DFT results

Crystal & Symmetry & Case & Functional & Remark & Result & experiment \\
\hline
epsilon-Bi2O3 & - & - & r2SCAN+D3(BJ) & doubtful: it includes the strain energy of another functional's geometry & formation energy -1.31 eV per atom & Bi2O3 (P21/c): formation enthalpy -577 kJ/mol (298 K) \\
BaHfN2 & P4/nmm & Ba(i) & r2SCAN with HSE06 band edges & further charges may be stable & transition level above valence band (+2/+1) 2.26 eV; transition level below conduction band (+2/+1) 0.02 eV; transition level above valence band (+1/0) 2.28 eV; transition level below conduction band (+1/0) 0.01 eV & - \\
RhCuGa4 & I41/amd & - & r2SCAN & - & states at the Fermi level 0.39 per eV per atom & - \\
LaPdAl2 & Cmcm & - & r2SCAN & - & elastic constant (C44) 35.9 GPa; elastic constant (C55) 66.7 GPa; elastic constant (C66) 22.5 GPa & - \\